According to r²SCAN, Co₃Ni₃Ru₂ (space group Pmmm) (remark: another spin order may be lower) has a total magnetic moment per formula unit of 10.37 μB.

At the r2SCAN+U level, Au₂NiO₄Pd (space group C2/m) shows a total magnetic moment per formula unit of 0.00 μB.